We ran hybrid DFT (HSE06) on LaMgNiFeO6 (space group Pc) and found that its computed band gap is 0.4 eV.

We ran B3LYP on trirutile ZnTa2O6 and found that its computed band gap is 4.7 eV. In the lab, ZnTa2O6 (Pbcn) shows a band gap of 4.36 eV.